palladium ditelluride (Pa-3) by PET-OMat-S (machine-learned potential) -> cell volume 299.3 Å³, number of formula units Z 4, volume per atom 24.94 Å³